Simulation summary

- I41/amd TaBO4(110) on Pnma LaAsTe(001): r²SCAN+rVV10 with HSE06 band edges valence offset (film less substrate) -4.18 eV, conduction offset (film less substrate) 0.66 eV
- 10H-silicon carbide [P3m1, no. 156]: DFT (r2SCAN) density 3.22 g/cm³, energy above competing phases -299 meV/atom, cohesive energy 6.44 eV/atom [lab value: SiC (4H, P63mc): density = 3.2 g/cm³; SiC (phase not stated): cohesive energy = 1230 kJ/mol]
- lithium palladium oxide Li<sub>2</sub>PdO<sub>2</sub> [Immm, no. 71]: DFT (r2SCAN) bulk over shear modulus 2.10, longitudinal sound speed 5.83 km/s, transverse sound speed 3.15 km/s, mean sound speed 3.51 km/s, Debye temperature 480 K, minimum lattice thermal conductivity 1.4 W/(m K)
- zinc germanium nitride [P3m1, no. 156]: DFT (r2SCAN) net magnetic moment 0.0 μB per atom